Simulation summary

magnesium antimonide (MgSb) in Pnma; r2SCAN+rVV10; Sb 5s orbital occupancy per atom 1.8; band center ε_5s − EF of occupied Sb states -9.26 eV; Sb 5p orbital occupancy per atom 4.3; band center ε_5p − EF of occupied Sb states -2.51 eV
Mg2AgAl intermetallic in Cmcm; DFT-r2SCAN; reflectance at 450 nm 79 %; reflectance at 550 nm 78 %; reflectance at 633 nm 77 %; reflectance at 650 nm 76 %
C13H13ClCuN2O3 in P-1; r2SCAN+rVV10; site-resolved magnetic moment (Cu) 0.65 μ_B; site-resolved magnetic moment (Cl) 0.07 μ_B
CsHgPO4 in Pnma; DFT-r2SCAN; ΔE_hull 0.0 meV per atom; cohesive energy 4.18 eV atom⁻¹; crystallographic density Dx 5.66 g/cm^3; formation energy per atom including spin-orbit coupling -1.911 eV atom⁻¹